Computed values

Pd8Pt2Sn (space group C2/m) | r²SCAN | energy above hull 2 meV/atom | cohesive energy 4.52 eV/atom | states at Fermi level 1.12 per eV per atom | unenhanced Sommerfeld coefficient 29.0 mJ/(mol K²) | density 13.41 g/cm³ | formation energy with spin-orbit coupling -0.210 eV/atom
PdRh3Ti4 (space group Pmma) | r²SCAN | energy above hull 40 meV/atom | cohesive energy 5.61 eV/atom | states at Fermi level 0.81 per eV per atom | unenhanced Sommerfeld coefficient 15.20 mJ/(mol K²) | density 8.42 g/cm³
BiS2Ti (space group P3m1) | r²SCAN+rVV10 | energy above hull 48 meV/atom | cohesive energy 4.49 eV/atom | states at Fermi level 0.63 per eV per atom | unenhanced Sommerfeld coefficient 5.96 mJ/(mol K²) | density 6.33 g/cm³ | formation energy with spin-orbit coupling -1.101 eV/atom
Mg2AgSn (space group P4/mmm) | r²SCAN | energy above hull 71 meV/atom | cohesive energy 2.52 eV/atom | states at Fermi level 0.31 per eV per atom | unenhanced Sommerfeld coefficient 2.92 mJ/(mol K²) | density 5.60 g/cm³ | formation energy with spin-orbit coupling -0.137 eV/atom
Cd3Gd (space group P63/mmc) | r²SCAN | energy above hull 0.0 meV/atom | cohesive energy 2.11 eV/atom | states at Fermi level 0.45 per eV per atom | unenhanced Sommerfeld coefficient 4.24 mJ/(mol K²) | density 8.68 g/cm³
AgIn3Sr3 (space group C2/m) | r²SCAN | energy above hull 37 meV/atom | cohesive energy 2.69 eV/atom | states at Fermi level 0.63 per eV per atom | unenhanced Sommerfeld coefficient 10.29 mJ/(mol K²) | density 5.26 g/cm³
Al2CaPt3 (space group P6/mmm) | r²SCAN | energy above hull 9 meV/atom | cohesive energy 5.50 eV/atom | states at Fermi level 0.21 per eV per atom | unenhanced Sommerfeld coefficient 2.94 mJ/(mol K²) | density 10.67 g/cm³ | formation energy with spin-orbit coupling -1.091 eV/atom
CoPZr (space group P21/m) | r²SCAN | energy above hull 39 meV/atom | cohesive energy 5.70 eV/atom | states at Fermi level 0.35 per eV per atom | unenhanced Sommerfeld coefficient 2.49 mJ/(mol K²) | density 7.26 g/cm³
AtEuF5Pb2 (space group P4/nmm) | r²SCAN | energy above hull 83 meV/atom | states at Fermi level 0.15 per eV per atom | unenhanced Sommerfeld coefficient 3.24 mJ/(mol K²) | density 8.12 g/cm³ | formation energy with spin-orbit coupling -2.630 eV/atom
TaCo2Ni (space group P4/mmm) | r²SCAN | energy above hull 20 meV/atom | cohesive energy 5.69 eV/atom | states at Fermi level 0.26 per eV per atom | unenhanced Sommerfeld coefficient 2.44 mJ/(mol K²) | density 12.54 g/cm³ | formation energy with spin-orbit coupling -0.180 eV/atom
Ag3CrF6I2 (space group C2/m) | r²SCAN+U | energy above hull 94 meV/atom | states at Fermi level 0.13 per eV per atom | unenhanced Sommerfeld coefficient 3.6 mJ/(mol K²) | density 5.46 g/cm³ | formation energy with spin-orbit coupling -1.568 eV/atom
LaNi4Rh (space group Cmmm) | r²SCAN | energy above hull 6 meV/atom | cohesive energy 4.96 eV/atom | states at Fermi level 0.77 per eV per atom | unenhanced Sommerfeld coefficient 10.86 mJ/(mol K²) | density 8.99 g/cm³
CaCoC (space group P21/c) | r²SCAN | energy above hull 34 meV/atom | cohesive energy 4.93 eV/atom | states at Fermi level 0.14 per eV per atom | unenhanced Sommerfeld coefficient 0.96 mJ/(mol K²) | density 4.29 g/cm³
Ba5Ga2Mg (space group I4/mcm) | r²SCAN | energy above hull 20 meV/atom | cohesive energy 2.45 eV/atom | states at Fermi level 0.74 per eV per atom | unenhanced Sommerfeld coefficient 13.92 mJ/(mol K²) | density 3.97 g/cm³
BaIrRhSn2 (space group P4/nmm) | r²SCAN | energy above hull 3 meV/atom | cohesive energy 4.80 eV/atom | states at Fermi level 0.70 per eV per atom | unenhanced Sommerfeld coefficient 8.20 mJ/(mol K²) | density 9.54 g/cm³ | formation energy with spin-orbit coupling -0.570 eV/atom
Cu3Y2 (space group Cmcm) | r²SCAN | energy above hull 16 meV/atom | cohesive energy 4.21 eV/atom | states at Fermi level 0.60 per eV per atom | unenhanced Sommerfeld coefficient 7.10 mJ/(mol K²) | density 6.24 g/cm³
BiInTi (space group Ima2) | r²SCAN | energy above hull 107 meV/atom | cohesive energy 3.23 eV/atom | states at Fermi level 0.66 per eV per atom | unenhanced Sommerfeld coefficient 4.62 mJ/(mol K²) | density 8.64 g/cm³ | formation energy with spin-orbit coupling -0.089 eV/atom
Cr6V5W (space group Cmmm) | r²SCAN | energy above hull 56 meV/atom | cohesive energy 4.32 eV/atom | states at Fermi level 0.84 per eV per atom | unenhanced Sommerfeld coefficient 23.6 mJ/(mol K²) | density 8.05 g/cm³ | formation energy with spin-orbit coupling 0.039 eV/atom
Al2Mg6Zn (space group P-62m) | r²SCAN | energy above hull 23 meV/atom | cohesive energy 2.12 eV/atom | states at Fermi level 0.45 per eV per atom | unenhanced Sommerfeld coefficient 9.54 mJ/(mol K²) | density 2.46 g/cm³
Br14Co3K6 (space group P3) | r²SCAN+U+rVV10 | energy above hull 66 meV/atom | states at Fermi level 0.51 per eV per atom | unenhanced Sommerfeld coefficient 27.8 mJ/(mol K²) | density 3.46 g/cm³
CuZr2 (space group C2/m) | r²SCAN | energy above hull 45 meV/atom | cohesive energy 5.17 eV/atom | states at Fermi level 0.93 per eV per atom | unenhanced Sommerfeld coefficient 6.54 mJ/(mol K²) | density 6.99 g/cm³
Ga2SrY2 (space group P4/mbm) | r²SCAN | energy above hull 172 meV/atom | cohesive energy 3.58 eV/atom | states at Fermi level 0.55 per eV per atom | unenhanced Sommerfeld coefficient 6.50 mJ/(mol K²) | density 4.95 g/cm³
GeNb2 (space group I4/mmm) | r²SCAN | energy above hull 83 meV/atom | cohesive energy 6.01 eV/atom | states at Fermi level 0.49 per eV per atom | unenhanced Sommerfeld coefficient 3.45 mJ/(mol K²) | density 8.30 g/cm³
Al8MoZn5 (space group I-4m2) | r²SCAN | energy above hull 111 meV/atom | cohesive energy 2.98 eV/atom | states at Fermi level 0.31 per eV per atom | unenhanced Sommerfeld coefficient 10.2 mJ/(mol K²) | density 4.68 g/cm³